cubic ordered Na1.25Li0.75Te [P-43m] by DFT (LDA) => average high-frequency dielectric constant 4.609, average linear CTE at 300 K 25.06 10⁻⁶/K, Gruneisen gamma at 300 K 1.304, heat capacity at constant pressure (300 K) 73.11 J/(mol K), S_298.15 111.18 J/(mol K), directionally averaged long-wavelength refractive index 2.147
tetragonal ordered KMgSb0.25P0.75 [I4mm] by DFT-PBEsol => average high-frequency dielectric constant 6.536, average linear CTE at 300 K 21.06 10⁻⁶/K, Gruneisen gamma at 300 K 1.197, heat capacity at constant pressure (300 K) 71.52 J/(mol K), S_298.15 100.02 J/(mol K), directionally averaged long-wavelength refractive index 2.557
tetragonal ordered SrMo0.5W0.5O4 [I-4] by DFT-PBEsol => average high-frequency dielectric constant 3.696, average linear CTE at 300 K 12.09 10⁻⁶/K, Gruneisen gamma at 300 K 1.172, heat capacity at constant pressure (300 K) 116.64 J/(mol K), S_298.15 138.96 J/(mol K), directionally averaged long-wavelength refractive index 1.923